With r²SCAN, we obtain for Pt₂LaSi (Cmcm) a DOS at the Fermi level of 0.57 per eV per atom.
Calculations on Au₂Ir₄B₃ (Amm2) with r²SCAN yield a DOS at the Fermi level of 0.31 per eV per atom.
Calculations on Pt₆NiCo (P4/mmm) with r²SCAN yield a DOS at the Fermi level of 1.16 per eV per atom.
Calculations on Au2GeP2 (C2/m) with r²SCAN yield a DOS at the Fermi level of 0.31 per eV per atom.
Calculations on NbMg₁₄Sb (Amm2) with r²SCAN yield a DOS at the Fermi level of 0.40 per eV per atom.
Calculations on Fe₅As (C2/m) with r²SCAN yield a DOS at the Fermi level of 0.57 per eV per atom.
Calculations on TaBaS₃ (Pm-3m) with r²SCAN yield a DOS at the Fermi level of 0.25 per eV per atom.
Calculations on Ag₃Rh₂Mg₄ (P-3m1) with r²SCAN yield a DOS at the Fermi level of 0.30 per eV per atom.